DFT results

Ca3Zr2NbN6 in C2/m by DFT (r2SCAN) => ε_1 at 633 nm 6.2, ε″(633 nm) 0.46
rhombohedral LaNb6Sn5 in R-3m by DFT (r2SCAN) => ε_1 at 633 nm 4.1, ε″(633 nm) 20
monoclinic Au2GeP2 in C2/m by DFT (r2SCAN) => ε_1 at 633 nm 8.6, ε″(633 nm) 15
La2InSb in Cmcm by r2SCAN+rVV10 => ε_1 at 633 nm 7.7, ε″(633 nm) 14
VMnIrGa in I-4m2 by DFT (r2SCAN) => ε_1 at 633 nm 5.9, ε″(633 nm) 23
orthorhombic PdAgZn5 in Imma by DFT (r2SCAN) => ε_1 at 633 nm -8.3, ε″(633 nm) 15
hexagonal Hf4GaAsN2 in P-6m2 by DFT (r2SCAN) => ε_1 at 633 nm 2.1, ε″(633 nm) 19
tetragonal Pd5AlSb in P4/mmm by DFT (r2SCAN) => ε_1 at 633 nm -15, ε″(633 nm) 29
orthorhombic Rh5Al2As in Pbam by DFT (r2SCAN) => ε_1 at 633 nm 4.2, ε″(633 nm) 30
orthorhombic YRuZn2 in Pnma by DFT (r2SCAN) => ε_1 at 633 nm -1.5, ε″(633 nm) 19
tetragonal CaTi2Ir3 in P4/mmm by DFT (r2SCAN) => ε_1 at 633 nm 3.7, ε″(633 nm) 26
tetragonal Ti2RuRh9 in P4/mmm by DFT (r2SCAN) => ε_1 at 633 nm -13, ε″(633 nm) 46